When CuNi2Au3Ag3In6 (R3) is calculated with r²SCAN, the unit cell volume (hexagonal axes, 45 atoms) is 865.8 Å³.
When tetragonal Ga5CoSc (P4/mmm) is calculated with r²SCAN, the cell volume V (7 atoms) is 110.3 Å³ and the volume per atom is 15.76 Å³.
When Ni2P (P-62m) is calculated with vdW-DF-cx, the unit cell volume (Z = 3) is 97.92 Å³.
We ran r²SCAN on orthorhombic ZnCeSr2S5 (Cmc2_1) and found that its unit cell volume is 873.0 Å³ and its number of formula units Z is 4.
When tetragonal Cd2STe (P-4m2) is calculated with GGA-PBE, the unit cell volume is 123.9 Å³ and the number of formula units Z is 1.
We ran GGA-PBE on rhombohedral SnAg (R-3m) and found that its volume of the conventional unit cell (hexagonal axes) is 137.2 Å³ and its number of formula units Z is 3.
When orthorhombic ReWO4 (P2_12_12) is calculated with r2SCAN+U, the volume of the unit cell is 128.4 Å³ and the number of formula units Z is 2.
We ran MACE-MPA-0 (machine-learned potential) on In2GaAlO6 (R3) and found that its unit cell volume (hexagonal axes) is 334.8 Å³ and its number of formula units Z is 3.
When tetragonal Zn3PdSc4 (P4/mmm) is calculated with revTPSS, the unit cell volume (8 atoms) is 143.8 Å³.
We ran PET-OMat-S (machine-learned potential) on trigonal TlLiS (P3m1) and found that its volume of the unit cell is 76.59 Å³ and its number of formula units Z is 1.
We ran r2SCAN+rVV10 on cinnabar-type HgSe (P3221) and found that its unit cell volume (6 atoms) is 156.7 Å³.
We ran GGA-PBEsol on trigonal CuMg2 (P-3m1) and found that its cell volume V (Z = 2) is 109.6 Å³.